First-principles data

We ran r²SCAN + spin-orbit coupling on Cd4Te3S (space group Pmn21, #31) and found that its valence spin splitting is 0.00 meV, its valence spin splitting coefficient α is 0.10 eV Å and its conduction spin splitting is 0.00 meV.

When Cs4Au2HBr (space group P2/m, #10) is calculated with r²SCAN + spin-orbit coupling, the valence spin splitting is 0.00 meV, the valence spin splitting coefficient α is 0.00 eV Å, the conduction spin splitting is 0.00 meV and the conduction spin splitting coefficient α is 0.00 eV Å.